Calculated properties

compound & space group & case & functional & remark & result \\
\hline
TlBaSBr & R3m & - & r2SCAN+rVV10 & - & formation energy -1.67 eV per atom \\
Ge$_8$SiC & Imm2 & -2.4% (001) biaxial strain & DFT-r2SCAN & - & lowest zone-center optical phonon frequency (negative if imaginary) 64.40 1/cm \\
beta-ZnP$_2$ & - & substitutional germanium on the phosphorus site ($\mathrm{Ge_{P}}$), 4e site (0.08, 0.74, 0.89) & r2SCAN with HSE06 band edges & further charges may be stable & (0/1-) thermodynamic transition level above the valence band edge 0.97 eV; (0/1-) thermodynamic transition level below the conduction band edge 0.47 eV \\
Bi2P4O13 & C2/c & N on O's site, site 4e at 0 0.27 0.25, in the growth that favours it most & r2SCAN with HSE06 band edges & - & charge-state +1 formation energy (E$_F$ at the VB maximum) 1.57 eV; charge-state 0 formation energy (E$_F$ at the VB maximum) 2.36 eV; charge-state -1 formation energy (E$_F$ at the VB maximum) 4.31 eV \\